Simulation summary

When Pt2Ga in P63/mmc is calculated with r2SCAN meta-GGA, the Fermi-level DOS projected onto Pt 5d orbitals (per eV per Pt atom) is 0.21, the Fermi-level DOS projected onto Ga 4s orbitals (per eV per Ga atom) is 0.028 and the Fermi-level DOS projected onto Ga 4p orbitals (per eV per Ga atom) is 0.15.